DFT results

* GeRe2O6 [P-31m, no. 162]: r2SCAN conventional cell volume (9 atoms) 88.47 Å³
* WVGeSi3 [P4mm]: PET-OMat-S (machine-learned potential) volume of the conventional unit cell 82.37 Å³, number of atoms in the cell 6, volume per atom 13.73 Å³
* TlCuHfSe3 [Cmcm, no. 63]: r2SCAN cell volume V 573.6 Å³, number of formula units Z 4
* 2H-SnS2 [P-3m1]: rVV10 cell volume V (3 atoms) 70.75 Å³, volume per atom 23.58 Å³
* Li3Mn2Fe3O8 [P1]: r2SCAN unit cell volume 183.0 Å³, number of atoms in the cell 16
* Sr2Co2ScN3 [P2/m]: r2SCAN unit cell volume 1166 Å³, number of atoms in the cell 72, volume per atom 16.19 Å³
* Pb5Si3C4 [Pm]: PBE unit-cell volume 278.3 Å³, number of formula units Z 1
* YNi5Sn [Pnma, no. 62]: PBE unit cell volume (Z = 4) 399.6 Å³, volume per atom 14.27 Å³
* Y4Ga4O11 [P1, no. 1]: r2SCAN volume of the unit cell (Z = 1) 221.9 Å³
* BaCaLaNbO6 [Cm, no. 8]: r2SCAN volume of the unit cell 303.9 Å³, number of atoms in the cell 20
* Na7Lu8PtS16 [P1]: HSE06 unit-cell volume 703.4 Å³, number of atoms in the cell 32
* half-Heusler TaFeSb [F-43m, no. 216]: PBE+U unit cell volume (12 atoms) 207.8 Å³, volume per atom 17.31 Å³
* V3CrAl5 [Imm2, no. 44]: PET-OMat-S (machine-learned potential) cell volume (Z = 2) 256.6 Å³, volume per atom 14.25 Å³
* chalcopyrite ZnSnAs2: PBE cell volume V (Z = 4) 420.3 Å³
* Zr3Tc2OsSn3 [P-62m, no. 189]: r2SCAN volume of the conventional unit cell 172.4 Å³, number of formula units Z 1
* Li2TlICl2 [I-42m]: MACE-MPA-0 (machine-learned potential) cell volume V (24 atoms) 673.1 Å³
* PoTe [P-3m1, no. 164]: r2SCAN unit cell volume 214.7 Å³, number of atoms in the cell 6
* SiH3Te [P-1]: r2SCAN+rVV10 cell volume V 183.8 Å³, number of formula units Z 2, volume per atom 18.38 Å³
* L11 PtCu [R-3m, no. 166]: MS2 unit cell volume (hexagonal axes) 79.54 Å³, number of atoms in the cell 6
* rock-salt RbI [Fm-3m]: PBE unit-cell volume 420.2 Å³, number of atoms in the cell 8, volume per atom 52.52 Å³
* Be3Hg3S4Se2 [P3m1, no. 156]: vdW-DF3-opt2 cell volume 245.0 Å³, number of atoms in the cell 12
* La2ScAlO6 [P4/mmm]: SevenNet-l3i5 (machine-learned potential) unit cell volume (10 atoms) 122.1 Å³
* NaAl2Ge [P4/nmm]: r2SCAN unit cell volume 314.6 Å³, number of formula units Z 4
* Zr4N4AtI3 [Fmm2, no. 42]: rev-vdW-DF2 unit cell volume (Z = 4) 1179 Å³, volume per atom 24.56 Å³